crystal & space group & functional & result \\
\hline
Ga2Mg4Ag2Se7S & No. 6 & DFT (r2SCAN) & unit-cell volume 402.2 Å³; number of formula units Z 1 \\
C8H6Cl2N2 & No. 29 & PET-MAD-S 1.6+D3(BJ) (machine-learned potential) & unit-cell volume 806.7 Å³; number of formula units Z 4 \\
WTa6Ti & No. 200 & PET-MAD-S 1.6 (machine-learned potential) & unit-cell volume 142.7 Å³; number of formula units Z 1 \\
CdZnTe2 & P3m1 & DFT (LDA) & unit-cell volume 118.3 Å³; number of formula units Z 1 \\
V24Sc6C25 & No. 8 & DFT (r2SCAN) & unit-cell volume 1136 Å³; number of formula units Z 2; volume per atom 10.33 Å³ \\
CaPd2As2 & I4/mmm & DFT (PBEsol) & unit-cell volume (10 atoms) 185.8 Å³ \\
SnCd7 & No. 225 & r2SCAN+SOC & unit-cell volume 718.1 Å³; number of atoms in the cell 32 \\
CaCrF5 & P212121 & r2SCAN+U & unit-cell volume 358.1 Å³; number of formula units Z 4 \\
Ag2LiRbTe2 & No. 164 & B1WC & unit-cell volume 161.3 Å³; number of formula units Z 1 \\
Pt4MnSc & No. 216 & DFT (PBEsol) & unit-cell volume 399.7 Å³; number of formula units Z 4 \\
Sn2Ge13Si & No. 156 & DFT (PBEsol) & unit-cell volume 384.1 Å³; number of atoms in the cell 16 \\
AuCaH & No. 194 & DFT (r2SCAN) & unit-cell volume 112.7 Å³; number of atoms in the cell 6 \\